Calculated properties

Calculations on monoclinic CsLa(CO3)2 (C2/c, #15) with r2SCAN shifted to the HSE06 gap yield a refractive index (589 nm, 20° from c) of 1.62, a refractive index for 589 nm light polarised parallel to the b-axis of 1.69 and a refractive index at 589 nm in a direction 41° from the a axis of 1.72. Calculations on triclinic Li4Mn5O10 (P-1, #2) with r2SCAN+U shifted to the HSE06 gap yield a n (λ = 589 nm, E at 40° to b) of 2.01, a refractive index at 589 nm in a direction 56° from the a axis of 2.22 and a refractive index (589 nm, 38° from c) of 2.43.